With DFT (r2SCAN), we obtain for La3Ni9Si2 (Immm) a Re ε_r at 633 nm wavelength of -2.9 and an imaginary permittivity ε″ at 633 nm of 22.
With DFT (r2SCAN), we obtain for ZrNb3C2P2 (No. 156) (on the lattice of TiNb3C2P2) an avg. NN distance r_NN of 2.294 angstrom and a mean distance d_avg of the 3 nearest atoms from the Zr site of 2.267 angstrom.
With r²SCAN+rVV10, we obtain for Tl2TeI4Cl2 (No. 12) an energy above the convex hull of 15 meV per atom, an E_coh per atom of 2.35 eV per atom, a density ρ of 5.76 g/cc and a SOC-corrected formation energy of -0.563 eV per atom.
Calculations on a Se substitutional on P in Ba3Si4P6 (No. 11) (site 2e at 0.1 0.25 0.41) with DD-RSH-CAM yield a donor level (+/0) above E_v of 1.13 eV and a donor level (+/0) below E_c of 0.00 eV.